DFT results

sodium yttrium fluoride (NaYF$_{4}$) in P4/nbm by r2SCAN -> net moment per formula unit 0.00 μB
Au$_{2}$Fe$_{2}$CuF$_{14}$ in P$\bar{1}$ by r²SCAN+rVV10 -> magnetic moment 0.00 μB per formula unit
Pr$_{4}$Ge$_{2}$Cl$_{3}$ in P$\bar{3}$m1 by rev-vdW-DF2 (remark: 4f moments left out) -> magnetic moment per formula unit 0.00 μB
BiPtSr in Pnma by r²SCAN+rVV10 -> net moment per formula unit 0.00 μB
Sc3CoPt2 in P4/mmm by TASK (remark: another spin order may be lower) -> M$_{tot}$ per f.u. 0.86 Bohr magnetons
CdCo2O4 in Fd-3m by r2SCAN -> net magnetic moment 0.00 μB per formula unit
NiCuLiF$_{6}$ in R3 by r²SCAN+U -> magnetic moment per formula unit 0.00 μB
rubidium hexafluoroiridate(V) (RbIrF$_{6}$) in R$\bar{3}$m by r2SCAN (remark: other calculations of this phase find no net moment) -> net magnetic moment 2.0 μB per formula unit
Nb$_{2}$YO$_{3}$ in P$\bar{1}$ by r2SCAN -> M$_{tot}$ per f.u. 0.00 Bohr magnetons
Al$_{2}$GeSb$_{2}$ in P$\bar{4}$2$_{1}$m by r²SCAN+rVV10 -> net magnetic moment 0.00 μB per formula unit
Y$_{6}$Tb$_{4}$Te$_{15}$ in C2/m by r²SCAN+D4 (remark: 4f moments left out) -> total magnetic moment 0.00 μB per formula unit
In$_{3}$Cd$_{3}$Y$_{2}$ in Pmmm by PBEsol -> total magnetic moment 0.00 μB per formula unit
ZnCdS$_{2}$ in Pmc2$_{1}$ by r²SCAN+rVV10 -> net magnetic moment 0.00 μB/formula unit
Os$_{2}$Y$_{5}$O$_{12}$ in C2/m by r2SCAN -> magnetic moment 0.00 μB per formula unit
Cd$_{3}$HgSe$_{4}$ in I$\bar{4}$2m by r²SCAN+rVV10 -> total spin moment per formula unit 0.00 μB
chalcopyrite MgSnAs2 in I-42d by HSE06+D3 -> total spin moment 0.00 μB per formula unit